First-principles data

According to r²SCAN, CuPaGeO (P4/nmm) has a field gradient Vzz (Cu) of 0.28 ×10²¹ V/m², a field gradient's asymmetry (Cu) of 0.00, a quadrupole coupling size (Cu) of 1.48 MHz, a highest NQR line (Cu) of 0.742 MHz, a field gradient Vzz (Ge) of 3.03 ×10²¹ V/m² and a field gradient's asymmetry (Ge) of 0.00.

According to r²SCAN+U, BiCoO5As (P-1) has a field gradient Vzz (Bi) of -77.2 ×10²¹ V/m², a field gradient's asymmetry (Bi) of 0.36, a quadrupole coupling size (Bi) of 787 MHz, a highest NQR line (Bi) of 130 MHz, a field gradient Vzz (Co) of -8.38 ×10²¹ V/m² and a field gradient's asymmetry (Co) of 0.85.

According to r²SCAN, In3AgCa (I4mm) has a field gradient Vzz (Ca) of 1.46 ×10²¹ V/m², a field gradient's asymmetry (Ca) of 0.00, a quadrupole coupling size (Ca) of 1.44 MHz, a highest NQR line (Ca) of 0.308 MHz, a field gradient Vzz (Ag) of -6.53 ×10²¹ V/m² and a field gradient's asymmetry (Ag) of 0.00.

At the r²SCAN+U level, Nb2MnCa2O8 (C2/c) shows a field gradient Vzz (Ca) of 4.07 ×10²¹ V/m², a field gradient's asymmetry (Ca) of 0.73, a quadrupole coupling size (Ca) of 4.01 MHz, a highest NQR line (Ca) of 0.811 MHz, a field gradient Vzz (Mn) of -3.22 ×10²¹ V/m² and a field gradient's asymmetry (Mn) of 0.15.

At the r²SCAN level, BaCd2P2O8 (R-3) shows a field gradient Vzz (Ba) of 0.31 ×10²¹ V/m², a field gradient's asymmetry (Ba) of 0.00, a quadrupole coupling size (Ba) of 1.75 MHz, a highest NQR line (Ba) of 0.874 MHz, a field gradient Vzz (Cd) of 1.59 ×10²¹ V/m² and a field gradient's asymmetry (Cd) of 0.00.

At the r²SCAN level, Al2PdNi (P4/mmm) shows a field gradient Vzz (Ni) of -0.36 ×10²¹ V/m², a field gradient's asymmetry (Ni) of 0.00, a quadrupole coupling size (Ni) of 1.43 MHz, a highest NQR line (Ni) of 0.714 MHz, a field gradient Vzz (Pd) of 1.53 ×10²¹ V/m² and a field gradient's asymmetry (Pd) of 0.00.

According to r²SCAN, Sn3Ti5S (P63/mcm) has a field gradient Vzz (Sn) of 14.0 ×10²¹ V/m², a field gradient's asymmetry (Sn) of 0.89, a field gradient Vzz (S) of -2.60 ×10²¹ V/m², a field gradient's asymmetry (S) of 0.00, a quadrupole coupling size (S) of 4.37 MHz and a highest NQR line (S) of 2.18 MHz.

At the r²SCAN+U level, rutile VO2 (P42/mnm) shows a field gradient Vzz (V) of 4.35 ×10²¹ V/m², a field gradient's asymmetry (V) of 0.32, a quadrupole coupling size (V) of 5.47 MHz, a highest NQR line (V) of 1.16 MHz, a field gradient Vzz (O) of -2.62 ×10²¹ V/m² and a field gradient's asymmetry (O) of 0.22.

According to r²SCAN, Sr3SiO5 (P4/ncc) has a field gradient Vzz (Si) of -1.03 ×10²¹ V/m² and a field gradient's asymmetry (Si) of 0.00.

According to r²SCAN, Al3InY3 (C2/m) has a field gradient Vzz (In) of 6.45 ×10²¹ V/m², a quadrupole coupling size (In) of 120 MHz and a highest NQR line (In) of 19.8 MHz.

At the r²SCAN+U+rVV10 level, MnK3Cl7 (P4/mbm) shows a field gradient Vzz (Mn) of -1.51 ×10²¹ V/m², a field gradient's asymmetry (Mn) of 0.29, a quadrupole coupling size (Mn) of 12.0 MHz and a highest NQR line (Mn) of 3.55 MHz.

At the r²SCAN level, In6ScCa5 (Immm) shows a field gradient Vzz (Sc) of -1.19 ×10²¹ V/m², a field gradient's asymmetry (Sc) of 0.04, a quadrupole coupling size (Sc) of 6.30 MHz and a highest NQR line (Sc) of 1.35 MHz.

At the r²SCAN level, Li5SbO5 (C2/m) shows a field gradient Vzz (Sb) of 16.3 ×10²¹ V/m², a field gradient's asymmetry (Sb) of 0.10, a quadrupole coupling size (Sb) of 214 MHz and a highest NQR line (Sb) of 64.0 MHz.

According to r²SCAN, Zn2Pd2Hf (C2/c) has a field gradient Vzz (Hf) of 15.9 ×10²¹ V/m², a field gradient's asymmetry (Hf) of 0.29, a quadrupole coupling size (Hf) of 1299 MHz, a highest NQR line (Hf) of 276 MHz, a field gradient Vzz (Pd) of -3.66 ×10²¹ V/m² and a field gradient's asymmetry (Pd) of 0.69.

According to r²SCAN, Ti4CuGe3 (I4/mcm) has a field gradient Vzz (Ti) of -1.91 ×10²¹ V/m², a field gradient's asymmetry (Ti) of 0.61, a quadrupole coupling size (Ti) of 11.4 MHz, a highest NQR line (Ti) of 2.35 MHz, a field gradient Vzz (Cu) of -2.07 ×10²¹ V/m² and a field gradient's asymmetry (Cu) of 0.00.

At the r²SCAN level, Zn2Rh4FeZr (P4/mmm) shows a field gradient Vzz (Rh) of -2.46 ×10²¹ V/m² and a field gradient's asymmetry (Rh) of 0.14.